Simulation summary

Within r2SCAN+U+rVV10, tetragonal cesium manganese chloride Cs3MnCl5 in I4/mcm, tetragonal (remark: without LO-TO splitting) is found to have a top optical phonon of 306 cm-1.
monoclinic SnAgTeO6 in C2/c, monoclinic was studied in r2SCAN (remark: without LO-TO splitting), where its top optical phonon equals 686 cm-1.